Computed values

Fe1 Sb1 Zr1 [P6₃mc, No. 186] was studied in r²SCAN (remark: other calculations of this phase find no net moment), where its magnetic moment equals 1.61 μB/formula unit.